Simulation summary

r²SCAN+rVV10 with HSE06 band edges predicts that a N atom occupying a Te lattice site in Ag2 Cd1 Ge1 Se2 Te2 (space group C2, no. 5) (under the most favorable growth conditions for the defect) has an energy of formation for net charge 0 with the electron chemical potential at the VBM of 3.62 eV and an energy of formation for net charge -1 with the electron chemical potential at the VBM of 3.68 eV.
derived from diffusion Monte Carlo on cohesion (with LDA's fixed nodes) and from the RPA on formation and cohesion (on r²SCAN's orbitals) predicts that gamma-sodium fluoroberyllate has an amount by which the random phase approximation underestimates the cohesive energy of 0.18 eV per atom.
DFT-r2SCAN gives Ge1 O6 Sn1 Ti1 (space group P-31c, no. 163) an energy above hull (E_hull) of 63 meV atom⁻¹, a cohesive energy of 5.48 eV per atom, a density of 5.91 g cm⁻³ and a formation energy with SOC of -2.272 eV per atom.
r²SCAN+rVV10 predicts that Mn1 S1 Se1 (space group R3m, no. 160) has an effective mass of holes in the a–b plane of 0.38 m₀ and a hole effective mass along the c axis of 3.1 m₀.
r²SCAN+rVV10 predicts that Pb2HgS3 (space group C2/m) has an energy above hull (E_hull) of 50 meV atom⁻¹, a cohesive energy of 3.17 eV per atom, a density of 7.84 g cm⁻³ and a formation energy with SOC of -0.400 eV per atom.
DFT-r2SCAN gives Hf6 In1 N1 (space group R-3, no. 148) a bulk modulus of 131 GPa.
DFT-HSE06 predicts that C1 N1 Nb2 Ta2 (space group P3m1, no. 156) ((11-20) biaxial strain, ε = +2%) has a DOS near EF (about ±0.2 eV) of 0.323 states/eV per atom, an energy difference ΔE with respect to the unstrained lattice of 17.16 meV atom⁻¹ and a mean in-plane stress σ∥ (positive = tensile) of 10.02 GPa.
DFT-PBEsol predicts that Be1 Se1 Te1 Zn1 (space group Pmm2, no. 25) ((010) biaxial strain, ε = -1%) (remark: without LO-TO splitting) has a highest phonon wavenumber at q = 0 (without LO–TO splitting) of 493 cm⁻¹.
DFT-r2SCAN predicts that Al2 Co1 Cu1 Ir2 Ti2 (space group P-4m2, no. 115) has an elastic stiffness constant C11 of 342 GPa, an elastic stiffness constant C12 of 94.9 GPa, an elastic stiffness constant C13 of 167 GPa, an elastic stiffness constant C33 of 265 GPa, an elastic stiffness constant C44 of 125 GPa and an elastic stiffness constant C66 of 51.4 GPa.
DFT-r2SCAN gives a neutral missing Nb atom in B3 C1 Nb3 (space group Cmcm, no. 63) (4c site (0, 0.05, 0.25), under Nb-rich conditions) a formation energy E_f of 3.28 eV.
DFT-r2SCAN gives B4 Mg1 N4 Ti5 (space group R-3m, no. 166) (spin-orbit: if heavy) a ρ(300 K) for 8 nm × 8 nm wire (r2SCAN, SOC-corrected where applicable) of 70.5 μΩ cm.
DFT-r2SCAN gives an In atom occupying a Ge lattice site in Ba1 Ga2 Ge1 Mn1 (space group P2/m, no. 10) (1 of 6 replaced) a unit-cell parameter a of 4.702 Å, a lattice constant b of 4.744 Å, a unit-cell parameter c of 4.742 Å, a mean dopant–neighbour distance over the 2 closest atoms of 2.564 Å and a volumetric strain based on volume per atom of 1.630 %.
r²SCAN+rVV10 gives Cs2 K1 Sb1 (space group P63/mmc, no. 194) a number of 5p electrons per cesium atom in filled states of 6.0, a centre of gravity of the occupied Cs 5p states with respect to the top of the valence band of -9.84 eV, a number of 3p electrons per potassium atom in filled states of 6.0, a centre of gravity of the occupied K 3p states with respect to the top of the valence band of -14.91 eV, a number of 5s electrons per antimony atom in filled states of 1.8 and a centre of gravity of the occupied Sb 5s states with respect to the top of the valence band of -7.19 eV.
DFT-PBEsol predicts that perovskite CaNbO3 has a DOS near EF (about ±0.4 eV) of 0.349 states/eV per atom.
r²SCAN+rVV10 with HSE06 band edges predicts that interstitial H in Sc2CF2 (space group P-3m1) (in the growth that favours it most) (remark: further charges may be stable) has an energy of formation for net charge -1 with the electron chemical potential at the VBM of 3.01 eV.
r²SCAN+rVV10 predicts that Bi2 Sb2 Te3 (space group R-3m, no. 166) has a volume-normalized absorption cross section of a small nanosphere in water (400–700 nm) of 8.3 μm²/μm³ and a volume-normalized absorption cross section of a small nanosphere in water (700–1350 nm) of 2.0 μm²/μm³.